Computed values

r²SCAN predicts that NbB3 in C2/c has a real part of the dielectric function at 633 nm of -3.4 and an imaginary part of the dielectric function at 633 nm of 20.
r2SCAN+U gives CoGeB<sub>2</sub>O<sub>6</sub> in No. 148 (at 300 K) a phonon thermal conductivity (κ<sub>ph</sub>) of 19 W m-1 K-1, a lattice thermal conductivity κ<sub>l</sub> in the absence of isotopic disorder of 20 W m-1 K-1, a κ<sub>L</sub> at 100 nm grain size of 12 W m-1 K-1, a lattice thermal diffusivity α<sub>L</sub> of 6.8 mm²/s, a volumetric heat capacity at constant volume of 2.85 MJ/(m³ K) and a heat-capacity-weighted mean anharmonic linewidth relative to frequency (%) of 0.84.
r²SCAN predicts that HoFe6Ge6 in Cmcm has a d<sub>NN</sub>(Fe–Ge) of 2.48 angstrom, a minimum Ge–Ge interatomic distance of 2.52 angstrom and a d<sub>NN</sub>(Ho–Ge) of 2.82 angstrom.
DFT-LDA predicts that Mn2ZrCSi in Cmcm has an electronic density of states near the Fermi level (within about 0.4 eV) of 0.672 states/eV per atom, a degree of spin polarisation around E<sub>F</sub> of -4.36 % and a largest on-site spin moment of 1.120 μB.